DFT results

crystal & space group & theory & resistivity × MFP, worst axis [×10⁻¹⁶ Ω m²] \\
\hline
SrPt$_3$ & R-3m & DFT-r2SCAN & 36.8 \\